{"compound": "Zn4Se3S", "space_group": "P-43m", "system": "at 300 K", "method": "r2SCAN", "lattice component of thermal conductivity (κ_l) [W/mK]": 17, "κ_L (isotopically pure) [W/mK]": 18, "phonon thermal conductivity for a grain size of 100 nm [W/mK]": 6.5, "lattice thermal diffusivity [mm²/s]": 9.6, "C_V per unit volume [MJ/(m³ K)]": 1.77, "heat-capacity-weighted anharmonic phonon linewidth as a percentage of frequency": 1.3}
{"compound": "BiY4As2", "space_group": "No. 63", "method": "r2SCAN+rVV10", "total spin magnetization with SOC [μB per formula unit]": 0.34}
{"compound": "ordered Ga0.5Al0.5As", "space_group": "No. 115", "method": "r2SCAN", "lowest optical-branch frequency at the BZ center (negative for an imaginary mode) [cm⁻¹]": 75.68}
{"compound": "ZrP2Se6", "space_group": "No. 84", "method": "r2SCAN+rVV10", "electron effective mass in the ab plane [m_0]": 0.89, "electron mass parallel to the c-axis [m_0]": 0.82}
{"compound": "C10H8Au2Br6N2", "space_group": "C2/c", "method": "r2SCAN+rVV10", "average atomic basin volume of nitrogen from Bader analysis [Å3]": 11.9, "average atomic basin volume of hydrogen from Bader analysis [Å3]": 6.1, "average atomic basin volume of gold from Bader analysis [Å3]": 22.0, "average atomic basin volume of carbon from Bader analysis [Å3]": 10.3, "average atomic basin volume of bromine from Bader analysis [Å3]": 35.7}
{"compound": "AgRbSe", "space_group": "No. 187", "method": "r2SCAN+rVV10", "electric field gradient V_zz at Se [×10²¹ V/m²]": -16.2, "(V_xx − V_yy)/V_zz at the Se site": 0.00}
{"compound": "PuCe2O4Se", "space_group": "No. 123", "method": "r2SCAN+U", "net spin moment [Bohr magnetons per atom]": 0.00}
{"compound": "P42/mnm MgTa2O6(101)/R-3c Al2O3(01-12) heterojunction", "method": "r2SCAN+rVV10 with HSE06 band edges", "VBM of MgTa2O6 relative to Al2O3 [eV]": 1.68, "CBM of MgTa2O6 relative to Al2O3 [eV]": -2.07}
{"compound": "TiNbMoCu", "space_group": "F-43m", "system": "-1% biaxial strain in the (001) plane", "method": "HSE06", "calculated electronic band gap [eV]": 0.00}
{"compound": "RhSm3O7", "space_group": "No. 63", "method": "r2SCAN", "remark": "4f moments left out; the magnetic order is undecided", "largest atomic magnetic moment [μ_B]": 0.91, "saturation magnetization [T]": 0.16, "energy change from FM to the most stable non-FM ordering [meV per magnetic atom]": 1}
{"compound": "NdAuGa3", "space_group": "I4mm", "method": "r2SCAN", "hyperbolic window width ΔE [eV]": 0.00, "metric chroma (C*)": 3, "lightness in CIE L*a*b* colour space": 83, "redness (a*)": -1, "b*": 3, "minimum ħω_p over polarizations [eV]": 4.01}
{"compound": "Pu2SrS4", "space_group": "No. 63", "method": "r2SCAN+rVV10", "d_NN(Pu–S) [angstrom]": 2.72, "d_NN(Sr–S) [angstrom]": 2.91}